Computed values

1. Mo2Pd3Pt (Pmm2, No. 25): r2SCAN reflectance (450 nm) 64 %, reflectance (550 nm) 60 %, reflectance (633 nm) 60 %, reflectance (650 nm) 60 %
2. InS (C2/m, No. 12), absolute temperature 600 K: r²SCAN+rVV10 frequency below which heat is carried in 100 nm grains (50%) 56 cm-1, frequency below which heat is carried in 100 nm grains (90%) 114 cm-1
3. La2Ni3AgAs4 (P-4m2, No. 115): r2SCAN unscreened plasma energy of free electrons 3.19 eV, least unscreened plasma energy over polarisations 2.63 eV, lowest plasmon 15.79 eV, sunlight absorbed by an opaque piece 49 %, daylight through a 10 nm film 28 %, width of hyperbolic range 0.00 eV
4. Ba2SrCaS4 (P2/m), at 300 K: r²SCAN+rVV10 median free path (heat carriers) 72 nm, median speed (heat carriers) 2.4 km/s, median lifetime (heat carriers) 25 ps
5. In2Se3 (Imm2), interstitial In: DD-RSH-CAM transition level above valence band (+3/+1) 1.19 eV, transition level below conduction band (+3/+1) 0.26 eV
6. CsCu2PtCl8 (R-3, No. 148): r²SCAN+rVV10 sizes of spin moments (with spin-orbit coupling, Cu) 0.34 μB, net spin moment (with spin-orbit coupling) 1.00 μB per formula unit
7. LaIr2Ga5 (Immm): r2SCAN absorption of a small sphere in water (400 to 700 nm) 17 μm²/μm³, absorption of a small sphere in water (700 to 1350 nm) 6.0 μm²/μm³
8. Sr2Pd4SnBi3 (P-4m2, No. 115): r²SCAN+rVV10 permittivity at 633 nm (ε1) -7.2, permittivity at 633 nm (ε2) 7.6
9. La2NiPd (P4/mmm, No. 123): PBEsol volume 22.3 Å³/atom
10. AgBS2 (I-42d, No. 122), electrons in the conduction band: r²SCAN + SOC highest power factor over relaxation time (300 K) 3.0 ×10¹⁰ W/(m K² s), highest power factor over relaxation time (600 K) 14 ×10¹⁰ W/(m K² s), highest power factor over relaxation time (900 K) 31 ×10¹⁰ W/(m K² s)
11. AgNi5Te8 (F-43m, No. 216): r2SCAN states at the Fermi level per eV per atom of its element (Ag 4d) 0.086, states at the Fermi level per eV per atom of its element (Ni 3d) 0.72, states at the Fermi level per eV per atom of its element (Te 5s) 0.043, states at the Fermi level per eV per atom of its element (Te 5p) 0.52
12. Sr2CuAu3Sn4 (P-4m2, No. 115): r2SCAN calculated band gap with spin-orbit coupling 0.00 eV